Al5Fe (space group P-62m) / r2SCAN (remark: doubtful) / unit cell volume (6 atoms): 84.47 Å³ / volume per atom: 14.08 Å³
CdMgS4Zn2 (space group Pm) / PET-MAD-S 1.6 (machine-learned potential) / cell volume: 173.2 Å³ / number of formula units Z: 1
HgSeTeZn (space group R3m) / SevenNet-l3i5 (machine-learned potential) / unit cell volume (hexagonal axes): 360.5 Å³ / number of formula units Z: 3
diberyllium carbide (space group Fm-3m) / r2SCAN / cell volume V (12 atoms): 80.64 Å³
CsI6Pa (space group R-3m) / r2SCAN+rVV10 / unit cell volume (hexagonal axes, 24 atoms): 1144 Å³
AuMgRbSe2 (space group Cmme) / r2SCAN+rVV10 / volume of the unit cell: 552.0 Å³ / number of formula units Z: 4 / volume per atom: 27.60 Å³
C2HfZr2 (space group Immm) / r2SCAN / unit cell volume (Z = 2): 154.4 Å³ / volume per atom: 15.44 Å³
AlIn4P3Sb2 (space group Imm2) / MACE-MPA-0 (machine-learned potential) / conventional cell volume: 571.9 Å³ / number of formula units Z: 2 / volume per atom: 28.59 Å³
Pt3W (space group Pmmn) / EAM (force field) / unit cell volume (Z = 2): 128.3 Å³
InLiMg2O4 (space group I4/mmm) / r2SCAN+rVV10 / unit cell volume: 158.1 Å³ / number of formula units Z: 2
CdO6PuRh (space group P-31c) / r2SCAN / unit cell volume: 232.6 Å³ / number of formula units Z: 2
Ba2SSn4Te5 (space group P-3m1) / r2SCAN+rVV10 / conventional cell volume (12 atoms): 405.1 Å³
MoNiPtTa (space group Pmmm) / SCAN+rVV10 / cell volume (Z = 1): 56.97 Å³
A-type lutetium sesquioxide (space group P-3m1) / PBEsol / unit-cell volume (Z = 1): 62.87 Å³ / volume per atom: 12.57 Å³
Mn11Sn8 (space group Pnma) / r2SCAN / conventional cell volume (Z = 4): 1433 Å³
As3Co2La (space group P2_1) / r2SCAN+rVV10 / unit cell volume: 1339 Å³ / number of formula units Z: 12
lutetium orthoniobate (space group Cmc2_1) / PBEsol / unit-cell volume (Z = 4): 310.2 Å³
Nb3Te2 (space group I4/mmm) / r2SCAN / unit-cell volume (Z = 2): 233.2 Å³ / volume per atom: 23.32 Å³
Ba2CdF2Se2 (space group P-4m2) / r2SCAN / cell volume (7 atoms): 175.7 Å³
ClCsO3 (space group P2_1/m) / PBEsol / cell volume (10 atoms): 220.3 Å³
Nb2Se5Zn2 (space group P1) / r2SCAN+rVV10 / cell volume (Z = 7): 1373 Å³ / volume per atom: 21.79 Å³
Ba2MnO7Si2 (space group P-42_1m) / r2SCAN+U / unit-cell volume (24 atoms): 375.8 Å³
Ga3Ge4P3 (space group Imm2) / r2SCAN / volume of the conventional unit cell: 425.6 Å³ / number of formula units Z: 2 / volume per atom: 21.28 Å³
Al9NbTaTi (space group Fmm2) / MACE-MPA-0 (machine-learned potential) / volume of the unit cell: 739.6 Å³ / number of atoms in the cell: 48